MgZr<sub>2</sub>Rh<sub>2</sub> in Immm, No. 71; r²SCAN; wavelength of the dip in R(λ) 510 nm; R at the reflectance dip 46 %
Heusler Pd<sub>2</sub>HfSn; r²SCAN; wavelength of the dip in R(λ) 480 nm; R at the reflectance dip 36 %
BaRuIrP<sub>2</sub> in I-4m2, No. 119; r²SCAN; wavelength of the dip in R(λ) 460 nm; R at the reflectance dip 34 %
Y<sub>3</sub>RhPt<sub>2</sub>ZnIn<sub>2</sub> in Amm2, No. 38; r²SCAN; wavelength of the dip in R(λ) 560 nm; R at the reflectance dip 40 %
La<sub>8</sub>As<sub>4</sub>Se<sub>3</sub>S in R-3m, No. 166; r2SCAN+rVV10; wavelength of the dip in R(λ) 390 nm; R at the reflectance dip 24 %
Y<sub>2</sub>Sc<sub>2</sub>CSb<sub>2</sub> in I4/mmm, No. 139; r²SCAN; wavelength of the dip in R(λ) 600 nm; R at the reflectance dip 32 %
Hf<sub>4</sub>Ru<sub>3</sub>Rh in I4/mmm, No. 139; r²SCAN; wavelength of the dip in R(λ) 440 nm; R at the reflectance dip 42 %
YSbTe in P4/nmm, No. 129; r2SCAN+rVV10; wavelength of the dip in R(λ) 570 nm; R at the reflectance dip 31 %
ScCu<sub>6</sub>Ga<sub>6</sub> in Immm, No. 71; r²SCAN; wavelength of the dip in R(λ) 520 nm; R at the reflectance dip 57 %
Zr<sub>6</sub>ZnGa<sub>5</sub> in Immm, No. 71; r²SCAN; wavelength of the dip in R(λ) 460 nm; R at the reflectance dip 46 %
La<sub>5</sub>Au<sub>4</sub>Zn in P4/mmm, No. 123; r²SCAN; wavelength of the dip in R(λ) 720 nm; R at the reflectance dip 57 %
Sc<sub>4</sub>AsTe<sub>4</sub> in C2/m, No. 12; r2SCAN+rVV10; wavelength of the dip in R(λ) 430 nm; R at the reflectance dip 34 %
CuZn<sub>6</sub>Ga<sub>2</sub> in Immm, No. 71; r²SCAN; wavelength of the dip in R(λ) 520 nm; R at the reflectance dip 59 %
Cs<sub>3</sub>AgPo in P6<sub>3</sub>/m, No. 176; r2SCAN+rVV10; wavelength of the dip in R(λ) 620 nm; R at the reflectance dip 14 %
ScMg2Zn3 in P4/mmm; r²SCAN; wavelength of the dip in R(λ) 450 nm; R at the reflectance dip 60 %
Cs<sub>2</sub>PtHg in P-3m1, No. 164; r²SCAN; wavelength of the dip in R(λ) 500 nm; R at the reflectance dip 24 %
La2Pd4AgP3 in P-4m2; r²SCAN; wavelength of the dip in R(λ) 550 nm; R at the reflectance dip 40 %